Task: estimate the DFT (LDA) result for CuNiGaAl (P4mm).
Answer: D(E) averaged from about 0.2 eV below to about 0.2 eV above E_F 0.227 states/eV per atom and ⟨v_F⟩ 8.976 10⁵ m/s